Pt$_{5}$NiFe$_{6}$ [Immm] by DFT-r2SCAN → elastic constant (C44) 100 GPa, elastic constant (C55) 138 GPa, elastic constant (C66) 103 GPa
C18H36N8O8S2 [P-1] by r²SCAN+rVV10 → elastic constant (C24) -32.5 GPa, elastic constant (C25) -17.5 GPa, elastic constant (C26) 11.1 GPa, elastic constant (C34) -18.9 GPa, elastic constant (C35) -15.7 GPa, elastic constant (C36) 13.2 GPa
Mn$_{2}$LaC$_{2}$ [Fddd] by DFT-r2SCAN → elastic constant (C44) 26.3 GPa, elastic constant (C55) 90.7 GPa, elastic constant (C66) 12.3 GPa
Ir$_{2}$CaSi [I4$_{1}$/amd] by DFT-r2SCAN → elastic constant (C11) 241 GPa, elastic constant (C12) 94.6 GPa, elastic constant (C13) 125 GPa, elastic constant (C33) 260 GPa, elastic constant (C44) 53.7 GPa, elastic constant (C66) 84.3 GPa
SrLaPt2Ga2 [P-3m1] by DFT-r2SCAN → elastic constant (C11) 134 GPa, elastic constant (C12) 90.6 GPa, elastic constant (C13) 55.6 GPa, elastic constant (C33) 73.2 GPa, elastic constant (C44) 22.7 GPa, elastic constant (C14) -2.2 GPa
BiIn$_{6}$Mg [C2/m] by DFT-r2SCAN → elastic constant (C11) 49.4 GPa, elastic constant (C12) 33.3 GPa, elastic constant (C13) 21.6 GPa, elastic constant (C22) 55.9 GPa, elastic constant (C23) 34.0 GPa, elastic constant (C33) 56.8 GPa
SnCrRh$_{2}$ [I4/mmm] by DFT-r2SCAN → elastic constant (C11) 281 GPa, elastic constant (C12) 113 GPa, elastic constant (C13) 158 GPa, elastic constant (C33) 279 GPa, elastic constant (C44) 116 GPa, elastic constant (C66) 119 GPa
CoAsP [P2$_{1}$/c] by DFT-r2SCAN → elastic constant (C46) -31.9 GPa